Computed values

HSE06 predicts that an Ag vacancy (V_Ag) in AgCuHgSiSe4 in I-4 has a trap level Et − Ev (-1/0) of 0.04 eV and a trap depth Ec − Et (-1/0) of 0.81 eV.